Formula	Symmetry	System	Method	Remark	Energy change ΔE on forming the pair from isolated defects [eV]
As14In2Te19	No. 1	distant pair	r²SCAN+D3(BJ)	doubtful: it includes the strain energy of another functional's geometry	-0.112
GaCd4P7	No. 1	dopants close together	HSE06	doubtful	-0.040